Simulation summary

We ran optB88-vdW on tetragonal MgZnS2 (space group P-4m2) and found that its volume is 22.0 Å³ per atom.
When K2SnS3 (space group Pnma) is calculated with r²SCAN, the density is 2.82 g/cm³, the energy above competing phases is 31 meV/atom and the cohesive energy is 3.37 eV/atom.
When the (110) surface of AsClF4 (space group Imm2) (against: InP) is calculated with r²SCAN+rVV10, the surface ionisation energy by the slab's functional is 9.36 eV and the surface electron affinity by the slab's functional is 4.90 eV.
We ran r²SCAN on ZrBeB4 (space group Cmmm) and found that its density is 4.59 g/cm³, its energy above competing phases is 68 meV/atom, its cohesive energy is 6.23 eV/atom and its states at Fermi level is 0.15 per eV per atom.